DFT results

crystal & space group & method & result \\
\hline
LiLaZn4Ge4 & P4mm & DFT-PBEsol & conventional cell volume 188.1 Å³; number of formula units Z 1 \\
Sr3GeO5 & P-43m & r2SCAN+rVV10 & conventional cell volume (Z = 1) 148.3 Å³ \\
TiTaGeSi3 & C2 & DFT-HSE06 & conventional cell volume (Z = 2) 174.6 Å³ \\
zirconium niobium molybdenum carbide Zr2NbMoC4 & C2/m & MACE-MPA-0 (machine-learned potential) & conventional cell volume 190.2 Å³; number of atoms in the cell 16 \\
palladium nickel germanide PdNi2Ge4 & R-3m & GAM & conventional cell volume (hexagonal axes, Z = 3) 334.5 Å³ \\
Cd3Hg2SeS4 & Imm2 & DFT-r2SCAN & conventional cell volume 525.8 Å³; number of formula units Z 2; volume per atom 26.29 Å³ \\
CoGe & C2/m & DFT-r2SCAN & conventional cell volume (8 atoms) 97.60 Å³ \\
cubic perovskite caesium lead triiodide & - & DFT-PBEsol & conventional cell volume (Z = 1) 245.5 Å³ \\
intermetallic NiCu & C2/m & DFT-PBEsol & conventional cell volume 86.10 Å³; number of formula units Z 4 \\
scandium vanadium fluoride ScVF6 & P-31m & PBE+D3(BJ) & conventional cell volume 119.0 Å³; number of formula units Z 1; volume per atom 14.88 Å³ \\
orthorhombic caesium tin bromide & Pnma & DFT-r2SCAN & conventional cell volume (20 atoms) 747.4 Å³ \\
barium gold selenide BaAu2Se4 & I4_1/a & DFT (LDA) & conventional cell volume 737.7 Å³; number of formula units Z 4 \\